Simulation summary

AlGa$_{4}$P$_{4}$Sb(010) (Cm, no. 8), 7.9 Å thick | DFT-HSE06 | surface electron affinity 3.9 eV
CaSr$_{2}$I$_{6}$, neutral missing I atom (next to 3 Sr) in a sheet, supercell size: 45 atoms | HISS (remark: doubtful) | electron affinity 2.8 eV